Computed values

| formula | space group | method | result |
|---|---|---|---|
| monoclinic SrCoNbO5 | No. 15 | r2SCAN+U | energy separation to the next valence band of the same spin 0.00 eV |
| monoclinic La3Ni2Ga4 | No. 12 | r2SCAN | ratio of absorption cross-section to particle volume for a small sphere suspended in water at wavelengths of 400 to 700 nm 18 μm²/μm³; ratio of absorption cross-section to particle volume for a small sphere suspended in water at wavelengths of 700 to 1350 nm 5.4 μm²/μm³ |